Calculated properties

formula & space group & method & result \\
\hline
rhombohedral Cu$_{2}$SnCl$_{6}$ & R$\bar{3}$, #148 & r2SCAN+rVV10 & unit cell volume (hexagonal axes) 605.2 Å³; number of formula units Z 3 \\
trigonal MnBr$_{2}$ (manganous bromide) & P$\bar{3}$m1, #164 & r2SCAN+rVV10 & unit cell volume 79.35 Å³; number of formula units Z 1 \\